We ran r²SCAN on Mn3BeB16 in P2/m and found that its unit cell volume is 143.0 Å³, its number of formula units Z is 1 and its volume per atom is 7.150 Å³. When WNi3P4 in Pca21 is calculated with r2SCAN+rVV10, the unit cell volume (64 atoms) is 823.0 Å³ and the volume per atom is 12.86 Å³. We ran r²SCAN on SrZr2RuSb in P4/nmm and found that its unit cell volume (10 atoms) is 250.1 Å³. When monoclinic ordered K₀.₅Li₀.₅CuSe in C2/m is calculated with HISS, the unit cell volume (12 atoms) is 239.8 Å³ and the volume per atom is 19.99 Å³. When tetragonal LaPdSb₂ in P4/nmm is calculated with GGA-PBEsol, the unit cell volume (Z = 2) is 198.6 Å³. We ran r2SCAN+rVV10 on vacancy-ordered double perovskite Cs2TeCl6 in Fm-3m and found that its unit cell volume is 1114 Å³ and its number of formula units Z is 4. When orthorhombic Co₄NiPt₂Cu₅ in Pmm2 is calculated with GGA-PBE, the unit cell volume is 147.8 Å³, the number of atoms in the cell is 12 and the volume per atom is 12.31 Å³. When CsS2 in Cm is calculated with r2SCAN+rVV10, the unit cell volume is 794.6 Å³ and the number of atoms in the cell is 24. When cubic MgCd₃Te₄ in P4̄3m is calculated with PET-OMat-S (machine-learned potential), the unit cell volume is 287.0 Å³ and the number of formula units Z is 1. When orthorhombic Ni₅Ru₃Si₁₂ in C222 is calculated with GGA-PBEsol, the unit cell volume is 521.4 Å³ and the number of atoms in the cell is 40. When monoclinic Sr₆Ag₃AlSn₂ in C2 is calculated with GGA-PBEsol, the unit cell volume (24 atoms) is 763.9 Å³ and the volume per atom is 31.83 Å³. When monoclinic Ni₂ZnB in C2/m is calculated with r2SCAN+rVV10, the unit cell volume (Z = 4) is 156.3 Å³ and the volume per atom is 9.770 Å³. When monoclinic Ag₂TeI₆ in Cc is calculated with r²SCAN, the unit cell volume is 1425 Å³ and the number of formula units Z is 4. When monoclinic BiMnSnO₅ in C2/m is calculated with PBE+U, the unit cell volume (Z = 4) is 490.6 Å³. We ran r2SCAN+rVV10 on Cs2P2Se6 in Immm and found that its unit cell volume is 644.4 Å³ and its number of formula units Z is 2. When C15 Laves phase TaV₂ is calculated with GGA-PBE, the unit cell volume is 363.7 Å³ and the number of atoms in the cell is 24.